Crystal  Symmetry  Theory  Result
Li2SO4·H2O  P1  GGA-PBEsol  conventional cell volume 102.1 Å³; number of formula units Z 1
BaMg3 intermetallic  Fm-3m  r²SCAN  conventional cell volume (Z = 4) 488.1 Å³; volume per atom 30.51 Å³
sodium yttrium iridium oxide (NaY2IrO6)  P21/c  r²SCAN  conventional cell volume (20 atoms) 243.4 Å³
LaZnSi  P-6m2  OFR2  conventional cell volume (3 atoms) 65.98 Å³